Calculated properties

crystal  space group  theory  direction-averaged linear expansion coefficient α_L(300 K) computed with the r2SCAN functional [ppm/K]  r²SCAN mean coefficient of linear thermal expansion (CLTE) between 300 and 1000 K [ppm/K]  r2SCAN Grüneisen parameter γ at 300 K  isochoric temperature derivative of pressure at 300 K from r2SCAN [MPa/K]
CrHo2O6  No. 142  r2SCAN, quasi-harmonic to first order  12.0  13.1  1.69  4.27
PbSr2Na2O5  No. 2  r2SCAN, quasi-harmonic to first order  14.9  16.2  1.40  3.39